Calculated properties

PET-MAD-S 1.6 (machine-learned potential) run on Ga1 Ge1 In1 Se3 (Fmm2, No. 42) finished: highest zone-centre vibration of the computed cell = 175.9 cm⁻¹
CHGNet 0.3.0 (machine-learned potential) run on Ba1 Fe1 Nb1 O6 Pb1 (F4̄3m, No. 216) finished: highest zone-centre vibration of the computed cell = 826.0 cm⁻¹, energy of mixing from Ba2FeNbO6 and Pb2FeNbO6 in the Fm-3m structure = -2.442 meV/atom
DFT (PBEsol) run on Bi1 Ge2 Rb2 Sb1 (Cm, No. 8) finished: highest zone-centre vibration of the computed cell = 207.8 cm⁻¹
r2SCAN meta-GGA run on KMg2InSe2S2 (Fmm2) finished: highest zone-centre vibration of the computed cell = 319.1 cm⁻¹